## URuGa5 in P4/mmm
r²SCAN results
states at Fermi level with spin-orbit coupling: 0.56 per eV per atom

## VIr₂Pd in Ama2, no. 40
r²SCAN results
absorption of a small sphere in water (400 to 700 nm): 6.3 μm²/μm³
absorption of a small sphere in water (700 to 1350 nm): 2.5 μm²/μm³